{"formula": "ilmenite-type MnSnO3", "sg": "R-3", "xc": "Boltzmann equation in r2SCAN+U", "off-diagonal share of the phonon thermal conductivity at 300 K in an r2SCAN+U BTE calculation [%]": 3.60, "average frequency-normalised phonon broadening at 300 K at the r2SCAN+U level [%]": 1.9}
{"formula": "Cu₂Ta₄O₁₁", "sg": "C222₁", "xc": "Boltzmann equation in r2SCAN+U", "off-diagonal share of the phonon thermal conductivity at 300 K in an r2SCAN+U BTE calculation [%]": 48.00, "lattice thermal conductivity anisotropy κ_max/κ_min at 300 K (r2SCAN+U, BTE)": 1.61, "κ_lat along the lowest-conductivity axis (T = 300 K, BTE, r²SCAN+U) [W/m·K]": 1.25, "average frequency-normalised phonon broadening at 300 K at the r2SCAN+U level [%]": 7.3, "average lattice thermal conductivity at 300 K (r2SCAN+U) [W/m·K]": 1.53}